{"compound": "La4SbPSe2", "space_group": "P2/m", "method": "r²SCAN+rVV10", "unscreened intraband plasma energy [eV]": 3.67, "lowest of the three principal unscreened plasma energies [eV]": 3.59, "lowest bulk plasmon energy [eV]": 1.40, "spectral width of the transmission window above the plasmon [eV]": 0.31, "solar energy absorption of an opaque layer [%]": 61, "VLT (10 nm film) [%]": 58}
{"compound": "InZrTe2", "space_group": "No. 160", "method": "r²SCAN+rVV10", "mean Bader effective charge QB of In [e]": 0.46, "mean Bader effective charge QB of Zr [e]": 1.62, "mean Bader effective charge QB of Te [e]": -1.04}
{"compound": "Ca3Ni3PdO8", "space_group": "No. 166", "system": "at 300 K", "method": "r²SCAN+U", "frequency below which phonons contribute 50% of κL in 100 nm grains [cm⁻¹]": 105, "frequency below which phonons contribute 90% of κL in 100 nm grains [cm⁻¹]": 231}
{"compound": "SrNi4Si4", "space_group": "No. 137", "method": "r2SCAN meta-GGA", "volume [Å^3/atom]": 14}
{"compound": "LaAuZnSb2", "space_group": "No. 156", "method": "HSE06 hybrid DFT", "remark": "without LO-TO splitting", "highest optical phonon frequency at Γ [cm⁻¹]": 178}
{"compound": "Te2O3F2", "space_group": "No. 2", "system": "-1% biaxial strain in the (001) plane", "method": "HSE06+D3(BJ)", "remark": "without LO-TO splitting", "highest optical phonon frequency at Γ [cm⁻¹]": 763}
{"compound": "WPd6Ga", "space_group": "No. 123", "method": "r2SCAN meta-GGA", "Bader volume averaged over W sites [Å³]": 13.8, "Bader volume averaged over Pd sites [Å³]": 15.3, "Bader volume averaged over Ga sites [Å³]": 12.5}
{"compound": "In3AlN4", "space_group": "Cm", "method": "r²SCAN+rVV10", "enthalpy of formation [eV atom⁻¹]": -0.5}
{"compound": "W5Al", "space_group": "No. 65", "method": "r2SCAN meta-GGA", "imaginary part of the dielectric constant due to interband transitions at 0.5 eV": 60, "imaginary part of the dielectric constant due to interband transitions at 0.75 eV": 50, "imaginary part of the dielectric constant due to interband transitions at 1 eV": 41, "imaginary part of the dielectric constant due to interband transitions at 1.25 eV": 32, "imaginary part of the dielectric constant due to interband transitions at 1.5 eV": 27, "imaginary part of the dielectric constant due to interband transitions at 2 eV": 34}
{"compound": "Nb4SiTe4", "space_group": "No. 55", "method": "r²SCAN+rVV10", "Nb-projected mean phonon frequency [cm⁻¹]": 198, "Si-projected mean phonon frequency [cm⁻¹]": 400, "Te-projected mean phonon frequency [cm⁻¹]": 111}
{"compound": "Sc3Si5 on diamond(001)", "method": "r²SCAN with HSE06 band edges", "remark": "this method failed its lab check", "n-type barrier height [eV]": 4.29, "p-type barrier height [eV]": 1.00}
{"compound": "Sc3Ru3GeAs2", "space_group": "No. 189", "method": "r2SCAN meta-GGA", "optical dielectric constant (real part, 633 nm)": 6.2, "imaginary permittivity ε″ at 633 nm": 20}
{"compound": "Tb5O4(SeO3)2Cl3", "space_group": "No. 12", "system": "Cl vacancy migration, ion charge: -1, path: the easiest", "method": "r²SCAN on a learned potential's paths", "migration energy barrier [eV]": 0.80}
{"compound": "Zn-for-In substitution at the TiN/InP interface, TiN(001) ∥ InP(001)", "system": "1.43×10¹⁴ per cm²", "method": "r2SCAN meta-GGA", "remark": "a nearly equal site gives another shift; the reference site may not be converged; an idealized interface; this method failed its lab check on Si and Ge", "segregation energy E_seg from the InP interior [eV]": -0.52}
{"compound": "Ti6MnIr5", "space_group": "No. 65", "method": "r2SCAN meta-GGA", "Bader volume averaged over Ti sites [Å³]": 9.0, "Bader volume averaged over Mn sites [Å³]": 14.4, "Bader volume averaged over Ir sites [Å³]": 21.3}
{"compound": "PuPS4", "space_group": "P-1", "method": "r²SCAN+rVV10", "net magnetic moment μ [μB per atom]": 0.8}